Simulation summary

EuTc2O8 in P-3m1 by r²SCAN+rVV10 -> single-layer total magnetization 7 μB per formula unit, layer height h from lowest to highest nucleus 7.12 angstrom, strain ε of the layer when freed from the bulk -1.4 %, repeat distance per layer in the bulk 4.90 angstrom, shortest interatomic distance between layers 3.14 angstrom
MnGeTe3 in R-3 by r²SCAN+rVV10 -> single-layer total magnetization 4 μB per formula unit, layer height h from lowest to highest nucleus 3.59 angstrom, strain ε of the layer when freed from the bulk -0.6 %, repeat distance per layer in the bulk 6.85 angstrom, shortest interatomic distance between layers 3.96 angstrom
La2CoSi in R3m by r²SCAN+rVV10 -> single-layer total magnetization 1 μB per formula unit, layer height h from lowest to highest nucleus 3.57 angstrom, strain ε of the layer when freed from the bulk 0.9 %, repeat distance per layer in the bulk 7.37 angstrom, shortest interatomic distance between layers 4.34 angstrom